First-principles data

[r2SCAN+rVV10] HgSn2As2 in R-3m, rhombohedral: volume-normalised absorption cross-section of a small spherical particle in water over 400–700 nm = 8.8 μm²/μm³, volume-normalised absorption cross-section of a small spherical particle in water over 700–1350 nm = 7.7 μm²/μm³
[DFT-r2SCAN] Er3CuGe3 in C2/m, monoclinic, (2 0 -1) slab (remark: on (20−1), next to Er): energy barrier for CH4 dissociation from the molecularly adsorbed state (r²SCAN) = 1.25 eV, r2SCAN E_act for surface dissociation of CH4 (gas-phase initial state) = 1.038 eV, r2SCAN final-state (FS) energy of CH4 split into neighbouring adsorbates = -0.02 eV, r2SCAN saddle-point energy for CH4 dissociation = 1.04 eV